## P4₂/nmc HfO₂(100) with an I4/mcm Nb₅Ge₃(110) overlayer
r2SCAN+rVV10 results
shortest distance across: 2.04 Å
interface dipole: 0.89 eV